Crystal; Space group; Theory; Magnetic moment per formula unit [μB]
SrIr3B2; P6/mmm; r2SCAN; 0.00
Zr3Mn8Al; P3m1; r2SCAN; 0.00